We ran HSE06+D3(BJ) on Ge2Sn3S7Se3 [P3m1] and found that its electron band mass is 0.55 m0.
We ran HSE on bassanite (Ca2(SO4)2·H2O) [C2, #5] and found that its calculated direct band gap is 7.86 eV and its bandgap calculated with spin–orbit coupling (SOC) is 7.86 eV.